formula & space group & method & result \\
\hline
Ca2BN & C2/m & r2SCAN+rVV10 & unit cell volume (16 atoms) 313.4 Å³ \\
SrZnIn₂Sn & I4mm, No. 107 & GGA-PBEsol & unit cell volume (Z = 2) 258.8 Å³ \\
Cu₂BeSiTe₄ & I-4, No. 82 & r2SCAN+rVV10 & volume of the conventional unit cell 395.0 Å³; number of atoms in the cell 16 \\
Lu₂ZnO₄ & Fd-3m, No. 227 & r2SCAN meta-GGA & unit-cell volume (Z = 8) 751.0 Å³; volume per atom 13.41 Å³ \\
MnRhAu & P4/nmm, No. 129 & MACE-MPA-0 (machine-learned potential) & conventional cell volume 94.98 Å³; number of atoms in the cell 6; volume per atom 15.83 Å³ \\
UIr₂Si₂ & I4/mmm, No. 139 & r2SCAN meta-GGA & conventional cell volume (Z = 2) 165.2 Å³ \\
K2ZnSiSe4 & I-4 & r2SCAN+rVV10 & cell volume 436.8 Å³; number of atoms in the cell 16; volume per atom 27.30 Å³ \\
NiCu & Cmmm & GGA-PBEsol & cell volume (Z = 2) 43.40 Å³; volume per atom 10.85 Å³ \\
YScZrO5 & P-1 & r2SCAN meta-GGA & volume of the conventional unit cell (32 atoms) 404.5 Å³ \\
rock-salt CaTe & Fm-3m & PBE+D3 & volume of the conventional unit cell (Z = 4) 249.0 Å³ \\
YCd₂ & P6/mmm, No. 191 & r2SCAN meta-GGA & volume of the unit cell (Z = 1) 72.93 Å³ \\
YP₆ & Pm-3m, No. 221 & DFT-LDA & unit-cell volume 170.0 Å³; number of formula units Z 1 \\